First-principles data

Ir2SnGeSe8 [P-1]
functional: HSE06+D3(BJ)
unit cell volume: 251.6 Å³
number of atoms in the cell: 12

AlRe3 [Fm-3m]
functional: LDA
unit cell volume: 226.8 Å³
number of formula units Z: 4

orthorhombic LaBO3
functional: r2SCAN
unit cell volume (Z = 4): 248.0 Å³

K3NaTe2O6 [P-3]
functional: SevenNet-l3i5 (machine-learned potential)
volume of the unit cell: 231.5 Å³
number of formula units Z: 1